Calculated properties

## BaZnSiS4 (#43)
r²SCAN+rVV10 shifted to the HSE06 gap results
n_a(589 nm): 2.23
n (E ∥ b, λ = 589 nm): 2.16
c-axis refractive index at 589 nm: 2.25

## HfNiSb (#187)
DFT-r2SCAN results
unscreened Drude ħω_p: 4.26 eV
minimum unscreened ħω_p over polarizations: 3.99 eV
lowest plasmon energy ħω_pl: 17.55 eV
α_s (opaque sample): 52 %
VLT (10 nm film): 25 %
width of the hyperbolic region: 0.00 eV

## V2NiGa (#71)
DFT-r2SCAN results
volume-specific absorption cross-section σ_abs/V of a small sphere in H₂O (400–700 nm): 12 μm²/μm³
volume-specific absorption cross-section σ_abs/V of a small sphere in H₂O (700–1350 nm): 5.0 μm²/μm³

## RbTlCl2F2 (#63)
r²SCAN+rVV10 results
energy separation between the two highest valence bands: 0.00 eV

## C26H26F2O2Ti (C2)
DFT-HSE06 results
theoretical band gap: 3.8 eV

## AgScTe2 (#160)
r²SCAN+rVV10 results
n-type DOS effective mass: 1.8 m0
N_C (300 K): 6.1e+19 cm^-3
spacing of the two lowest CBs: 1.27 eV
m_h*: 0.33 m0
valence-band density-of-states effective mass: 0.60 m0
valence-band effective DOS at 300 K: 1.2e+19 cm^-3

## CuZn2AlS4 (I-42m), Si on Al's site, in the growth that favours it most
r²SCAN with HSE06 band edges results
formation energy E_f of the defect with charge +1 for a Fermi level at the top of the valence band: -0.85 eV
formation energy E_f of the defect with charge -1 for a Fermi level at the top of the valence band: 4.48 eV

## NiCu4 (P42/m), at 12 GPa
DFT-PBEsol results
DOS near E_F (about ±0.4 eV): 0.461 states/eV per atom

## MnFe2Co3Ni6 (#10), neutral point defect Fe_Co (next to 2 Co, 2 Fe, 2 Mn and 6 Ni), 24 atoms/cell
DFT-HSE06 results
largest single-site spin moment (m_max): 3.691 Bohr magnetons

## Y4NiS3 (#166), spin-orbit: if heavy
anisotropic Eliashberg theory in r²SCAN results
anisotropic Eliashberg T_c (r2SCAN, with any spin-orbit correction): 4.1 K

## TaPd2Cu (#139)
DFT-PBEsol results
a: 3.845 Å
c: 7.731 Å
D_calc: 13.29 g cm⁻³
mean NN distance: 2.719 Å

## Tl3La2USe6 (C2/m)
r²SCAN+rVV10 results
minimum U–Se interatomic distance: 2.95 Å
minimum La–Se interatomic distance: 3.01 Å
minimum Tl–Se interatomic distance: 3.31 Å

## Sr6Y2Al4O15 (#5), T = 300 K
DFT-r2SCAN results
cutoff frequency for 90% of the phonon heat transport: 416 cm^-1

## MgMoF6 (#148)
r²SCAN+U results
minimum Mo–F interatomic distance: 1.96 Å
minimum Mg–F interatomic distance: 1.98 Å

## Ba3SrGa2 (Pmc21)
DFT-r2SCAN results
net magnetization: 0.0 Bohr magnetons per atom

## Ti2CrPd (#123)
DFT-r2SCAN results
position of the reflectivity dip: 520 nm
reflectance at the local minimum of the reflection spectrum: 51 %

## Zr5CAs3 (#193)
DFT-r2SCAN results
imaginary dielectric function ε_2 (interband only) at 3 eV: 15
imaginary dielectric function ε_2 (interband only) at 5 eV: 11

## NiLi8 (#139)
PET-OMat-S (machine-learned potential) results
remark: without LO-TO splitting
ω_max(Γ): 401 cm^-1

## CaIn2Sb (I-4m2)
r²SCAN+rVV10 results
colour parameter L*: 87
CIELAB a*: 0.00
color parameter b*: 2
C*_ab: 2

## Fe(H2PO4)2·2H2O (#14)
r²SCAN+U+rVV10 results
bulk-to-shear modulus ratio: 2.00
compressional wave velocity: 5.74 km/s
transverse wave speed c_T: 3.14 km/s
average elastic wave velocity v_m: 3.51 km/s
θ_D: 503 K
minimum lattice thermal conductivity κ_min: 1.6 W/m-K

## La5IrAu2N (Cmc21)
DFT-r2SCAN results
bare plasma frequency ω_pl: 1.74 eV
r.m.s. Fermi speed: 2.15 ×10⁵ m/s
ρ_0 × λ: 39.6 ×10⁻¹⁶ Ω m²
ω_p,min: 1.38 eV
highest plasma frequency ω_p in any direction: 2.02 eV
ρλ along the most favorable axis: 31.2 ×10⁻¹⁶ Ω m²

## potassium lutetium double phosphate (#11)
DFT-r2SCAN results
shear modulus: 38.0 GPa
Young's modulus: 94.5 GPa
Poisson's coefficient ν: 0.24
D_calc: 4.19 g cm⁻³
K: 58.1 GPa
universal anisotropy factor A_U: 0.51

## Cs2ZnRu(CN)6 (#225)
DFT-r2SCAN results
remark: has imaginary modes
ε_∞: 2.95
n: 1.72
Δn: 0.000
reflectivity below the band gap: 0.070
high-frequency polarizability α_∞: 28.0 Å³ per formula unit
wavenumber of the highest-lying longitudinal polar phonon: 2154 cm^-1

## NiPdCu (I4mm)
DFT-r2SCAN results
mean Bader effective charge Q_B of Ni: 0.15 e
mean Bader effective charge Q_B of Pd: -0.26 e
mean Bader effective charge Q_B of Cu: 0.11 e